Computed values

crystal; space group; method; volume of the unit cell [Å³]; number of formula units Z
cubic BiCo4Sb3Zr4; P-43m; PET-OMat-S (machine-learned potential); 230.1; 1